Computed values

RuTa$_2$ZrBa$_4$O$_{12}$ [R$\bar{3}$m, no. 166] | BEEF-vdW (remark: doubtful: it includes the strain energy of another functional's geometry) | ΔH$_{mix}$ relative to Ba$_4$ZrRu$_3$O$_{12}$ (R$\bar{3}$m) and Ba$_4$ZrTa$_3$O$_{12}$ (R$\bar{3}$m): -136.3 meV atom⁻¹